First-principles data

crystal & symmetry & system & method & remark & result \\
\hline
Ba3Sc4O9 & R-3m & interstitial O, in the growth that favours it most & r2SCAN with HSE06 band edges & further charges may be stable & defect formation energy of the 0 charge state for E$_{F}$ at the valence band edge 2.08 eV; defect formation energy of the -1 charge state for E$_{F}$ at the valence band edge 3.79 eV; defect formation energy of the -2 charge state for E$_{F}$ at the valence band edge 5.62 eV \\
zircon-type ScAsO4 & I41/amd & O vacancy, in the growth that favours it most & r2SCAN with HSE06 band edges & further charges may be stable & defect formation energy of the +2 charge state for E$_{F}$ at the valence band edge -3.68 eV; defect formation energy of the +1 charge state for E$_{F}$ at the valence band edge -1.20 eV; defect formation energy of the 0 charge state for E$_{F}$ at the valence band edge 0.63 eV \\